| crystal | space group | case | functional | result |
|---|---|---|---|---|
| rhombohedral LiMgSc5V2N8 | R3m | - | r2SCAN meta-GGA | bulk modulus 189 GPa |
| hexagonal vanadium indium carbide (V3InC2) | P6_3/mmc | - | r2SCAN meta-GGA | magnetic moment 0.00 μB per atom |
| monoclinic C16H12N4O4Zn | C2/c | - | r²SCAN+rVV10 | electrons per atom (filled shells, Zn 3d) 9.9; band centre from the valence band top (filled shells, Zn 3d) -4.44 eV; electrons per atom (filled shells, C 2p) 2.7; band centre from the valence band top (filled shells, C 2p) -4.95 eV; electrons per atom (filled shells, O 2p) 4.8; band centre from the valence band top (filled shells, O 2p) -2.81 eV |
| BaCuBiSb | P4/nmm | - | r²SCAN+rVV10 | electrons per atom (filled shells, Bi 6p) 3.6; band centre from the Fermi level (filled shells, Bi 6p) -1.86 eV; electrons per atom (filled shells, Sb 5s) 1.7; band centre from the Fermi level (filled shells, Sb 5s) -9.33 eV; electrons per atom (filled shells, Sb 5p) 4.4; band centre from the Fermi level (filled shells, Sb 5p) -2.49 eV |
| monoclinic barium lead zirconium oxide (BaPb2Zr3O9) | C2 | - | DFT (PBEsol) | energy of mixing from PbZrO3 and BaZrO3 in the Amm2 structure 2.149 meV/atom |
| rhombohedral copper zinc germanide (Cu6Zn8Ge) | R-3 | - | r2SCAN meta-GGA | volume 14.2 Å³ per atom |
| tetragonal Ti-Ag compound Ti2Ag | I4/mmm | - | WC | volume 16.7 Å³ per atom |
| rhombohedral La-Sc compound LaSc2 | R-3m | - | r2SCAN meta-GGA | mean Bader basin volume (La) 35.0 Å³; mean Bader basin volume (Sc) 21.8 Å³ |
| C12H14CuN4O4 | Fdd2 | - | r²SCAN+rVV10 shifted to the HSE06 gap | onset of direct absorption at 1 per μm 4.29 eV; calculated onset above band gap 0.01 eV; onset of direct absorption at 10 per μm 4.29 eV; direct absorption at 589 nm 0.00 per μm; efficiency of an ideal solar cell 0.5 μm thick by direct absorption 0.0 % |
| cubic sodium tetraselenophosphate | I-43m | - | r²SCAN shifted to the HSE06 gap | direct absorption at 589 nm 0.00 per μm; efficiency of an ideal solar cell 0.5 μm thick by direct absorption 3.1 % |
| orthorhombic potassium plumbate | Cmc2_1 | - | r2SCAN meta-GGA | shear modulus 19.1 GPa; Young's modulus 50.2 GPa; Poisson ratio 0.31; density 4.98 g/cm³; hydrostatic bulk modulus 43.5 GPa; universal anisotropy index 1.5 |
| Sr6MgPd | Amm2 | - | r2SCAN meta-GGA | magnetisation 0.003 T; spin polarisation at Fermi level 0.0 % |
| orthorhombic hafnium vanadium carbide (HfVC) | Pmn2_1 | - | HSE03 | calculated band gap 0.00 eV |
| K3La3CeSe8 | R-3m | - | r²SCAN+rVV10 shifted to the HSE06 gap | calculated onset above band gap 0.24 eV; onset of direct absorption at 10 per μm 2.68 eV; direct absorption at 589 nm 0.00 per μm; efficiency of an ideal solar cell 0.5 μm thick by direct absorption 13.5 % |
| tetragonal manganese aluminum arsenide (Mn8Al7As) | I4/mmm | close pair | HSE06 hybrid DFT | density of states within about 0.4 eV of the Fermi level 0.383 states/eV per atom; spin polarisation near the Fermi level -49.70 %; net spin moment of the cell 57.88 μB; largest spin moment on one atom 3.887 μB |
| monoclinic hafnium zirconium nitride (HfZr5N3) | C2/m | (010) surface plane | r2SCAN meta-GGA | surface energy 1.84 J/m² |